{"formula": "Co3 Mn1 O16 P4", "sg": "No. 6", "xc": "r²SCAN+U", "shear modulus [GPa]": 51.6, "Young's modulus [GPa]": 121, "Poisson ratio": 0.18, "density [g/cm³]": 3.79, "hydrostatic bulk modulus [GPa]": 60.0, "universal anisotropy index": 0.50}
{"formula": "Ca2 Pt3 Ru1 Si4", "sg": "No. 115", "xc": "r2SCAN", "shear modulus [GPa]": 61.4, "Young's modulus [GPa]": 161, "Poisson ratio": 0.31, "density [g/cm³]": 8.54, "hydrostatic bulk modulus [GPa]": 145, "universal anisotropy index": 0.08}
{"formula": "Ir4 La2 Mn1 Si3", "sg": "No. 115", "xc": "r2SCAN", "shear modulus [GPa]": 60.0, "Young's modulus [GPa]": 161, "Poisson ratio": 0.34, "density [g/cm³]": 11.1, "hydrostatic bulk modulus [GPa]": 166, "universal anisotropy index": 0.33}
{"formula": "Ba2 Sn1 Te5", "sg": "No. 62", "xc": "r²SCAN+rVV10", "shear modulus [GPa]": 19, "Young's modulus [GPa]": 46}